{"compound": "YMn2Si2", "space_group": "I4/mmm", "system": "(001) surface, ending in half a plane of Y over Si", "method": "r2SCAN", "work function [eV]": 2.88}
{"compound": "NiAs-type PtSn(21-30)", "method": "r2SCAN", "work function [eV]": 4.64}
{"compound": "Eu11Zn6Sb12(001)", "space_group": "#12", "method": "r2SCAN+rVV10", "work function [eV]": 3.91}
{"compound": "B20 CoSi(210)", "system": "treated as non-magnetic", "measured": "CoSi (P213): work function = 4.87 eV (polycrystal)", "method": "PBEsol", "work function [eV]": 4.93}
{"compound": "La3Ta2N6(101)", "space_group": "#139", "method": "r2SCAN", "work function [eV]": 2.45}
{"compound": "Ba2Fe3RuGe4(100)", "space_group": "#5", "method": "r2SCAN", "work function [eV]": 3.44}
{"compound": "LaCo2As2(001)", "space_group": "#139", "system": "As-terminated, with 2 Co beneath", "method": "r2SCAN", "work function [eV]": 4.91}
{"compound": "Mo2FeB2", "space_group": "P4/mbm", "system": "(110) surface, ending in B over Mo2B2", "method": "r2SCAN", "work function [eV]": 4.95}